Simulation summary

We ran r²SCAN on V6FeGa [Pm-3] and found that its cell volume (8 atoms) is 103.8 Å³. We ran optB88-vdW on yttrium bismuth antimonide (Y4Bi3Sb) [Pm-3m, no. 221] and found that its cell volume (8 atoms) is 247.6 Å³ and its volume per atom is 30.95 Å³. We ran GGA-PBEsol on CuAg8 [I4/mmm] and found that its cell volume (Z = 2) is 290.0 Å³. When magnesium zirconium selenide (MgZrSe3) [R-3, no. 148] is calculated with r2SCAN+rVV10, the cell volume (hexagonal axes) is 719.1 Å³ and the number of atoms in the cell is 30. We ran r2SCAN+rVV10 on radium tin oxide (RaSnO3) [P63/mmc, no. 194] and found that its cell volume is 451.2 Å³ and its number of formula units Z is 6. When indium yttrium aluminum nitride (In2YAlN4) [P1, no. 1] is calculated with PET-OMat-S+D3(BJ) (machine-learned potential), the cell volume is 235.5 Å³ and the number of atoms in the cell is 16. We ran rev-vdW-DF2 on hafnium tantalum tin telluride (HfTaSnTe6) [P3m1, no. 156] and found that its cell volume is 267.1 Å³, its number of formula units Z is 1 and its volume per atom is 29.68 Å³. We ran r2SCAN+U on LiFeO2 (lithium iron dioxide) [P4/mmm, no. 123] and found that its cell volume (4 atoms) is 34.40 Å³ and its volume per atom is 8.600 Å³. We ran r²SCAN on hafnium zirconium iridium hydride (Hf2Zr3Ir3H) [Cmcm, no. 63] and found that its cell volume (36 atoms) is 613.1 Å³. When ZnV2O6 [C2] is calculated with GGA-PBEsol, the cell volume (Z = 2) is 238.0 Å³. We ran SevenNet-l3i5 (machine-learned potential) on AgZnPO4 (silver zinc phosphate) [I-4, no. 82] and found that its cell volume is 208.0 Å³ and its number of atoms in the cell is 14. When KAg2AsO4 [I-42m, no. 121] is calculated with r²SCAN, the cell volume (Z = 2) is 244.6 Å³ and the volume per atom is 15.29 Å³. When tantalum niobium indium selenide (Ta2NbIn2Se6) [R32, no. 155] is calculated with GGA-PBEsol, the cell volume (hexagonal axes) is 755.9 Å³ and the number of atoms in the cell is 33. When Cd3HgSeS3 [P1, no. 1] is calculated with Stillinger-Weber (force field), the cell volume is 409.8 Å³ and the number of formula units Z is 2. When defect chalcopyrite cadmium gallium telluride [I-4, no. 82] is calculated with r²SCAN, the cell volume (14 atoms) is 459.5 Å³. When Bi2TeS2 [R3m] is calculated with rev-vdW-DF2, the cell volume (hexagonal axes) is 431.2 Å³, the number of formula units Z is 3 and the volume per atom is 28.75 Å³. When sodium indium telluride (NaInTe2) [I-42d, no. 122] is calculated with r²SCAN, the cell volume is 613.8 Å³ and the number of formula units Z is 4. When MnZn intermetallic [Pm-3m, no. 221] is calculated with GGA-PBE, the cell volume (2 atoms) is 26.92 Å³ and the volume per atom is 13.46 Å³. When magnesium silicide (MgSi2) [P42/mnm, no. 136] is calculated with rev-vdW-DF2, the cell volume (6 atoms) is 144.6 Å³. We ran r2SCAN+rVV10 on Ag2ZnSnTe3S [Cm] and found that its cell volume is 464.8 Å³ and its number of formula units Z is 2. We ran GFN1-xTB (tight binding) on Al2Ga2NAs3 [P3m1] and found that its cell volume (8 atoms) is 161.0 Å³. We ran r²SCAN on LuAu2AgGa2 intermetallic [P-3m1, no. 164] and found that its cell volume (6 atoms) is 110.4 Å³. We ran r2SCAN+rVV10 on silver bismuth iodide (AgBi2I7) [P-1, no. 2] and found that its cell volume (10 atoms) is 404.9 Å³. When GeS2 (germanium disulphide) [P42/mnm, no. 136] is calculated with LDA, the cell volume is 113.7 Å³, the number of atoms in the cell is 6 and the volume per atom is 18.96 Å³.